Computed values

Crystal  Space group  Functional  Surface electron affinity at the semilocal level [eV]  E_vac − E_VBM (semilocal DFT) [eV]
AlVMoO7(100) surface  Pnma  r2SCAN meta-GGA  6.38  8.99
Ca2(O2)F2(001) surface  C2/m  r2SCAN+rVV10  1.39  5.58